Computed values

compound, symmetry, functional, result
tetragonal AuCu5Li4As2Cl2, "I4/mmm, #139", r²SCAN, unit cell volume (Z = 2) 437.6 Å³
2H-CaGe2, -, r²SCAN, unit cell volume 140.7 Å³; number of atoms in the cell 6